Calculated properties

r²SCAN+rVV10 gives SrCa2Cl6 [C2/c] a formation energy with respect to competing phases of 36 meV atom⁻¹. PET-OMAD-S (machine-learned potential) gives AuSn3 [Pm-3m] a lowest zone-center optical phonon frequency (negative if imaginary) of -26.20 cm^-1. diffusion Monte Carlo on cohesion (with LDA's fixed nodes, against r²SCAN+rVV10) predicts that ZrSe2S [P2_1/m] has a DMC correction to E_coh of -0.20 eV per atom. r²SCAN+rVV10 gives P2O3S2 [P321] a magnetic moment per atom of 0.0 μB/atom. r²SCAN gives the TlHf2TiS6 (0001) surface [P-62m] (different surface termination) a specific surface energy of 0.1 J/m^2. r²SCAN predicts that Ca4NiAu [Pmc2_1] has a theoretical E_gap of 0.0 eV. r²SCAN predicts that WNiSi [Cmcm] has a bulk modulus K of 290 GPa. DFT-LDA predicts that WN [P63mc] (+1% uniaxial strain along [0001]) has a theoretical E_gap of 0.0 eV.